| Compound | Space group | Theory | Result |
|---|---|---|---|
| Ni5Cu intermetallic | #187 | SevenNet-l3i5 (machine-learned potential) | unit cell volume (Z = 1) 65.60 Å³ |
| Pu4BiSb3 | Pm-3m | PET-OMat-S (machine-learned potential) | unit cell volume (Z = 1) 250.1 Å³; volume per atom 31.27 Å³ |
| hexagonal close-packed zirconium | - | GGA-PBE | unit cell volume (2 atoms) 47.43 Å³ |
| Hf5GaSn2 intermetallic | #140 | GGA-PBE | unit-cell volume (32 atoms) 675.5 Å³; volume per atom 21.11 Å³ |
| cobalt silver antimonide (CoAgSb2) | #164 | r²SCAN | cell volume (4 atoms) 80.31 Å³ |
| ScSbSe2Te | R3m | r2SCAN+rVV10 | unit-cell volume (hexagonal axes, 15 atoms) 410.1 Å³ |
| In3O4Br | #123 | MACE-MPA-0 (machine-learned potential) | unit cell volume (Z = 1) 127.2 Å³ |
| LiBaNi2Al4O11 | #166 | r²SCAN | cell volume V (hexagonal axes, 114 atoms) 1117 Å³ |
| silver bismuth gallium oxide (AgBi2GaO5) | #2 | r2SCAN+rVV10 | unit cell volume (Z = 8) 1076 Å³ |
| Sc6CuTeSe | P-6 | r²SCAN | conventional cell volume 188.0 Å³; number of formula units Z 1 |
| HfSSe | P-3m1 | vdW-DF3-opt2 | cell volume (6 atoms) 140.3 Å³ |
| MgSc4AgZn2 intermetallic | #166 | MACE-MPA-0 (machine-learned potential) | unit cell volume (hexagonal axes) 483.9 Å³; number of atoms in the cell 24 |